According to r²SCAN+U+rVV10, NiCu2TeO6 (#24) has a D_calc of 6.30 g/cm^3 and an energy above the lowest-energy combination of other phases of 17 meV per atom. At the r²SCAN-L level, Sn4Ge6SiC (Cm) shows a mean density of states in a window of roughly ±0.4 eV centred on E_F of 0.114 states/eV per atom. According to r²SCAN+U, SnCrCsF6 (#8) has a magnitude of the spin contribution to the chromium magnetic moment in the presence of SOC of 2.34 μ_B and a total spin moment M_spin with spin–orbit coupling (SOC) of 3.00 μB per formula unit. According to r²SCAN+D3(BJ), CaIn2O4 (Fd-3m) (on the lattice of CaY2O4) has a minimum optical phonon frequency ω_min at the Γ point (imaginary modes negative) of 97.97 1/cm, an orientationally averaged electronic relative permittivity ε_r,∞ of 3.841, a static refractive index n(0) averaged over directions of 1.960 and an extraordinary minus ordinary refractive index of 0.000. At the r2SCAN level, Ga2AuNb (#123) shows a (ρλ)_max (worst transport axis) of 19.0 ×10⁻¹⁶ Ω m². At the r²SCAN+rVV10 level, GaNH2 (#156) shows a distance between the nearest nitrogen and hydrogen atoms of 1.02 Å and a distance between the nearest gallium and hydrogen atoms of 1.57 Å. According to r2SCAN, Bi2Tl5Cs (#71) has a D_calc of 8.74 g/cm^3, an energy above the lowest-energy combination of other phases of 44 meV per atom, an atomisation energy per atom of 2.08 eV atom⁻¹ and a total density of states (TDOS) at E_F of 0.39 per eV per atom. According to LAK, MgZrAg (P63/mmc) has an average volume per atom of 20.7 Å³ per atom. At the r2SCAN level, IrTa2B2 (#71) shows a DOS(E_F) of 0.42 per eV per atom. At the SevenNet-l3i5 (machine-learned potential) level, NaMgBN2 (I-4m2) shows a minimum optical phonon frequency ω_min at the Γ point (imaginary modes negative) of 145.4 1/cm. At the r2SCAN level, PbP7 (#14) shows an electronic contribution to the dielectric constant of 11.9, an ionic dielectric constant of 9.26, a refractive index of 3.45, an optical anisotropy Δn of 0.199, a sub-bandgap reflectance of 0.303 and an α_e of 33.7 Å³ per formula unit. According to r2SCAN, PdIrHf2 (#225) has an ε″ (interband, 3 eV) of 5.6 and an ε″ (interband, 5 eV) of 14. According to HSE06, hole carriers in BiNdBa2O6 (#12) has a Seebeck coefficient S at room temperature and doping concentration 1e+18 cm⁻³ of 718 μV K⁻¹, a Seebeck coefficient S at room temperature and doping concentration 1e+19 cm⁻³ of 520 μV K⁻¹, a Seebeck coefficient S at room temperature and doping concentration 1e+20 cm⁻³ of 328 μV K⁻¹ and a Seebeck coefficient S at room temperature and doping concentration 1e+21 cm⁻³ of 161 μV K⁻¹. At the r²SCAN+rVV10 level, Fm-3m CaS(100) on C2/c Ba2ZnO3(001) shows a work of separation (WoS) of 0.717 J m-2, a minimum interfacial distance of 2.24 Å and an interface dipole barrier of 0.808 eV. According to r2SCAN, Sn2ScY3 (#72) has a n(Sn 5p) per atom summed over filled states of 3.3 and a centroid of the occupied Sn 5p PDOS (E_F = 0) of -2.05 eV. At the RPBE level, zincblende silicon carbide shows a bulk modulus B of 206 GPa. As measured, SiC (F-43m) has a bulk modulus of 227 GPa (3C, Raman).